Computed values

Ba2La2MgTi3O12 (R-3m, no. 166) / r2SCANh / theoretical least direct gap 3.72 eV / density 6.14 g/cm³ / energy above competing phases 21 meV/atom
MgTeO3 (P2_1/c, no. 14) / PBE / volume 15.1 Å³/atom
RhPt2Al2 (I4/mmm, no. 139) / r²SCAN / density 12.91 g/cm³ / cohesive energy 5.78 eV/atom / states at Fermi level 0.214 per eV per atom
Nb7Au (Im-3m) / PBEsol / density of states within about 0.4 eV of the Fermi level 0.897 states/eV per atom / shear modulus (Hill average) 73.36 GPa / Young's modulus (Hill average) 195.5 GPa / elastic constant C11 290.6 GPa / elastic constant C12 147.0 GPa / elastic constant C44 74.39 GPa